DFT results

Compound  Symmetry  System  Functional  Remark  Result  expt.
NbW6Mo  P4/mmm  -  DFT-r2SCAN  -  energy above the hull (EAH) 9 meV/atom; cohesion energy 7.52 eV per atom; N(E$_{F}$) 0.35 per eV per atom; band value of the electronic specific heat coefficient 6.48 mJ/(mol K²); crystallographic density D$_{x}$ 16.66 g/cm^3; DFT+SOC formation energy -0.029 eV per atom  -
PtPd$_{6}$Mg  Fm-3m  -  DFT-r2SCAN  -  energy above the hull (EAH) 0.0 meV/atom; cohesion energy 4.29 eV per atom; N(E$_{F}$) 1.35 per eV per atom; band value of the electronic specific heat coefficient 25.52 mJ/(mol K²); crystallographic density D$_{x}$ 11.89 g/cm^3; DFT+SOC formation energy -0.292 eV per atom  -
CuCoRuTi$_{3}$  I4/mmm  80% unlike-species pairs, I4/mmm ordering  PBEsol+DMFT  -  γ$_{el}$ 21.450 mJ/(mol K²)  -
NbHf$_{2}$Si  P4/mmm  -  PBEsol+DMFT  -  γ$_{el}$ 8.284 mJ/(mol K²)  -
NiCoS2  P-4m2  -  PBEsol+DMFT  -  γ$_{el}$ 15.872 mJ/(mol K²)  -
BaZnGa  P-1  -  DFT-r2SCAN  -  energy above the hull (EAH) 28 meV/atom; cohesion energy 2.50 eV per atom; N(E$_{F}$) 0.38 per eV per atom; band value of the electronic specific heat coefficient 2.67 mJ/(mol K²); crystallographic density D$_{x}$ 5.23 g/cm^3  -
Pt$_{3}$Rh$_{12}$Cr  P4/mmm  -  DFT-r2SCAN  -  energy above the hull (EAH) 27 meV/atom; cohesion energy 5.42 eV per atom; N(E$_{F}$) 1.19 per eV per atom; band value of the electronic specific heat coefficient 44.8 mJ/(mol K²); crystallographic density D$_{x}$ 13.91 g/cm^3; DFT+SOC formation energy -0.063 eV per atom  -
Fe3PdAs4  Pm  -  DFT-r2SCAN  -  energy above the hull (EAH) 59 meV/atom; cohesion energy 3.82 eV per atom; N(E$_{F}$) 0.30 per eV per atom; band value of the electronic specific heat coefficient 5.76 mJ/(mol K²); crystallographic density D$_{x}$ 7.94 g/cm^3  -
PdBa$_{2}$F$_{6}$  Cmce  -  DFT-r2SCAN  -  C$_{v}$(50 K) 60.3 J/(mol K); C$_{v}$(100 K) 123.3 J/(mol K); C$_{v}$(200 K) 180.0 J/(mol K); C$_{v}$(298 K) 200.7 J/(mol K); C$_{v}$(600 K) 217.8 J/(mol K); C$_{v}$(1000 K) 222.3 J/(mol K)  -
epsilon-SnCu$_{3}$  Pmmn  -  DFT-r2SCAN  -  vibrational entropy at 50 K 17.6 J/(mol K); vibrational entropy at 100 K 56.8 J/(mol K); vibrational entropy at 200 K 115.6 J/(mol K); vibrational entropy at 298 K 153.2 J/(mol K); vibrational entropy at 600 K 221.6 J/(mol K); vibrational entropy at 1000 K 272.0 J/(mol K)  -
TiRu3O8  Immm  -  DFT-r2SCAN  -  C$_{v}$(50 K) 19 J/(mol K); C$_{v}$(100 K) 71 J/(mol K); C$_{v}$(200 K) 166 J/(mol K); C$_{v}$(298 K) 220 J/(mol K); C$_{v}$(600 K) 275 J/(mol K); C$_{v}$(1000 K) 290 J/(mol K)  -
tetragonal NdPd2As2  I4/mmm, tetragonal  -  DFT-r2SCAN  -  energy above the hull (EAH) 37 meV/atom; N(E$_{F}$) 0.28 per eV per atom; band value of the electronic specific heat coefficient 3.30 mJ/(mol K²); crystallographic density D$_{x}$ 8.82 g/cm^3  -
Sc$_{3}$Sb$_{2}$Te  P6$_{3}$/mmc  -  r2SCAN+rVV10  -  energy above the hull (EAH) 0.0 meV/atom; cohesion energy 4.70 eV per atom; N(E$_{F}$) 0.37 per eV per atom; band value of the electronic specific heat coefficient 5.22 mJ/(mol K²); crystallographic density D$_{x}$ 5.55 g/cm^3; DFT+SOC formation energy -1.238 eV per atom  -
La4SnGeTe2  P2/m  -  r2SCAN+rVV10  -  energy above the hull (EAH) 32 meV/atom; cohesion energy 5.13 eV per atom; N(E$_{F}$) 0.12 per eV per atom; band value of the electronic specific heat coefficient 2.32 mJ/(mol K²); crystallographic density D$_{x}$ 6.16 g/cm^3; DFT+SOC formation energy -1.449 eV per atom  -
SrV$_{2}$P$_{4}$O$_{14}$  P-1  -  r2SCAN+U  -  vibrational entropy at 50 K 23 J/(mol K); vibrational entropy at 100 K 82 J/(mol K); vibrational entropy at 200 K 214 J/(mol K); vibrational entropy at 298 K 334 J/(mol K); vibrational entropy at 600 K 609 J/(mol K); vibrational entropy at 1000 K 853 J/(mol K)  -
Y2PdSi  Amm2  -  DFT-r2SCAN  -  energy above the hull (EAH) 13 meV/atom; cohesion energy 5.15 eV per atom; N(E$_{F}$) 0.45 per eV per atom; band value of the electronic specific heat coefficient 4.20 mJ/(mol K²); crystallographic density D$_{x}$ 5.75 g/cm^3  -
Ti2CN  R-3m  -  r2SCAN, harmonic  -  edge wavenumber ratio ν$_{high}$/ν$_{low}$ for the first gap in the r2SCAN lattice vibration spectrum (1 in the absence of a gap) 1.1; zero-point energy (r2SCAN) 78.6 meV/atom; r²SCAN-calculated S$_{vib}$ at 298 K 54.8 J/(mol K); volumetric lattice heat capacity C$_{V}$/V at 298 K from r2SCAN harmonic phonons 2.986 MJ/(m³·K)  -
Ag2PO4  Fddd  -  DFT-r2SCAN  -  energy above the hull (EAH) 0.0 meV/atom; cohesion energy 4.26 eV per atom; N(E$_{F}$) 0.26 per eV per atom; band value of the electronic specific heat coefficient 4.27 mJ/(mol K²); crystallographic density D$_{x}$ 5.75 g/cm^3  -
BiTaO4  Pnna  -  DFT-r2SCAN  -  vibrational entropy at 50 K 15.0 J/(mol K); vibrational entropy at 100 K 43.2 J/(mol K); vibrational entropy at 200 K 96.6 J/(mol K); vibrational entropy at 298 K 139.2 J/(mol K); vibrational entropy at 600 K 230.4 J/(mol K); vibrational entropy at 1000 K 303.6 J/(mol K)  BiTaO4 (phase not stated): standard entropy = 149.1 J/(mol K) (298.15 K, low-temperature heat capacity)
AlCu  Cmcm  -  DFT-r2SCAN  -  energy above the hull (EAH) 54 meV/atom; cohesion energy 3.93 eV per atom; N(E$_{F}$) 0.24 per eV per atom; band value of the electronic specific heat coefficient 1.12 mJ/(mol K²); crystallographic density D$_{x}$ 5.65 g/cm^3  AlCu (body-centered orthorhombic): density = 5.13 g/cm³
PdNiGe  P4/nmm  -  DFT-r2SCAN  -  vibrational entropy at 50 K 9.0 J/(mol K); vibrational entropy at 100 K 31.8 J/(mol K); vibrational entropy at 200 K 71.1 J/(mol K); vibrational entropy at 298 K 98.1 J/(mol K); vibrational entropy at 600 K 148.5 J/(mol K); vibrational entropy at 1000 K 186.3 J/(mol K)  -
Ba2Cr7O14  R-3m  -  r2SCAN+U  -  energy above the hull (EAH) 33 meV/atom; N(E$_{F}$) 0.13 per eV per atom; band value of the electronic specific heat coefficient 6.9 mJ/(mol K²); crystallographic density D$_{x}$ 5.38 g/cm^3  -
amorphous 46B$_{2}$O$_{3}$·29.2SiO$_{2}$·24.8BaO  -  -  r2SCAN+rVV10  a learned potential made the glass  vibrational entropy at 300 K 1.88 k_B per atom; ZPVE 112 meV/atom  -
InFe$_{8}$Ta$_{3}$  P3m1  -  DFT-r2SCAN  -  energy above the hull (EAH) 23 meV/atom; cohesion energy 5.34 eV per atom; N(E$_{F}$) 0.64 per eV per atom; band value of the electronic specific heat coefficient 18.1 mJ/(mol K²); crystallographic density D$_{x}$ 11.22 g/cm^3; DFT+SOC formation energy -0.043 eV per atom  -